Computed values

r²SCAN run on tetragonal LaSi2NbO8 (I-4m2) finished: cell volume = 284.9 Å³, number of atoms in the cell = 24, volume per atom = 11.87 Å³
PET-OMat-S (machine-learned potential) run on tetragonal cesium azide (CsN3) (P4/mmm) finished: cell volume = 95.36 Å³, number of formula units Z = 1
AM05 run on LiAg6Cd (P4/mmm) finished: cell volume = 134.3 Å³, number of formula units Z = 1
HSE06 run on triclinic TlInAs2P4Se12 (P1) finished: cell volume (20 atoms) = 580.8 Å³